When ScRh3 [Pm-3m, cubic] is calculated with r²SCAN, the C11 is 279 GPa, the C12 is 168 GPa and the C44 is 129 GPa. We ran r²SCAN on La7Fe4C9 [C2/m] and found that its C44 is 29.1 GPa, its C55 is 54.9 GPa, its C66 is 26.0 GPa, its C15 is 10.4 GPa, its C25 is 3.9 GPa and its C35 is -28.4 GPa. We ran r2SCAN+U on SrCo4O8 [C2/m] and found that its C11 is 282 GPa, its C12 is 78.5 GPa, its C13 is 33.3 GPa, its C22 is 285 GPa, its C23 is 38.0 GPa and its C33 is 132 GPa. We ran r2SCAN+rVV10 on Ba2MnTeSe2 [Pnma] and found that its C44 is 21.4 GPa, its C55 is 23.4 GPa and its C66 is 25.5 GPa.